First-principles data

Within r2SCAN+U, triclinic VSnMg$_2$O$_6$ [P1, No. 1] is found to have a formation energy from the elements of -2.5 eV atom⁻¹. Ag2TiNbS4 [P3, No. 143] was studied in r2SCAN+rVV10, where its formation energy from the elements equals -1.0 eV atom⁻¹. Within HSE06+D3, trigonal GaAgP$_2$Se$_6$ [P$\bar{3}$1c, No. 163] is found to have a formation energy from the elements of -0.3 eV atom⁻¹. Mg5ZnGa2 [I4/mcm] was studied in r2SCAN, where its formation energy from the elements equals -0.1 eV atom⁻¹.